Cs4AuHCl2 [P2/m] (uniaxial strain ε = +1.5% along [010]) was studied in HSE06, where its longest distance from Au to its first shell of neighbours equals 3.602 Å and its mean transverse strain equals -0.466 %.